Calculations on C₂₄H₃₂N₁₀O₁₀Zn (space group P1̄, No. 2) with r2SCAN+rVV10 yield an energy above the hull (EAH) of 154 meV per atom, a cohesive energy of 4.78 eV per atom and a ρ of 1.65 g/cm3.
With DFT (r2SCAN), we obtain for CrB-type zirconium monosilicide a Vzz(Zr) of -1.72 ×10²¹ V/m², an asymmetry parameter of the electric field gradient at Zr of 0.13, a Zr quadrupolar coupling magnitude of 7.32 MHz, a highest nuclear quadrupole resonance frequency of zirconium of 2.19 MHz, a Vzz(Si) of -1.74 ×10²¹ V/m² and an asymmetry parameter of the electric field gradient at Si of 0.40.
Calculations on Hf3AuN (space group Pm-3m) with DFT (r2SCAN) yield a cell volume per atom of 16.9 Å³/atom.
With r2SCAN+rVV10, we obtain for tetragonal tantalum phosphide (001) with a hexagonal lanthanum(0001) overlayer, coincidence cell 3 a shortest interfacial contact distance of 3.15 Å and a contact potential Vc of -1.20 eV.
With r2SCAN+U and HSE06, we obtain for Sr₄FeRuO₈ (space group Cmmm, No. 65) a wavenumber ν̃ of the most intense IR line of 357 cm⁻¹, an intensity of the strongest infrared line of 2361 km/mol, an IR intensity summed over all modes of 15673 km/mol and a largest ωLO among the polar modes of 756 cm⁻¹.
With DFT (r2SCAN), we obtain for Ti₃W₂MoB₄ (space group Amm2, No. 38) a C11 of 505 GPa, a C12 of 146 GPa, a C13 of 145 GPa, a C22 of 514 GPa, a C23 of 148 GPa and a C33 of 503 GPa.
Calculations on MgSc₂HfO₆ (space group R3, No. 146) with DFT (r2SCAN) (remark: doubtful: two programs disagree under PBEsol) yield a hole effective mass mh* harmonically averaged over directions of 5.620 m0.
Calculations on Sr₂AgF₈ (space group Immm, No. 71) with r2SCAN shifted to the HSE06 gap yield a refractive index along the a axis at 589 nm of 1.65, a refractive index nb at 589 nm of 2.16 and a refractive index at 589 nm for light polarized along c of 2.11.
With r2SCAN+rVV10, we obtain for cubic zirconia(110) with a cubic germanium telluride (110) overlayer, coincidence cell 3 a work of separation W_sep of 0.856 J m-2, a shortest interfacial contact distance of 1.85 Å and an interfacial dipole energy of 2.69 eV.
With DFT (r2SCAN), we obtain for Pd₉Bi₂Sb (space group P4/mmm, No. 123) a cell volume per atom of 16.9 Å³/atom.
With DFT (r2SCAN), we obtain for SrLaS₂F (space group P4/nmm, No. 129) a bulk modulus B of 59 GPa.
Calculations on thallium(101̄0)/1L MoSSe (S side down) with r2SCAN+rVV10 yield an unrelaxed work of separation W_sep of 0.468 J m-2, an interlayer spacing at the contact of 2.895 Å, a contact work function of 3.649 eV and a VL shift on addition of the two-dimensional layer of 0.252 eV.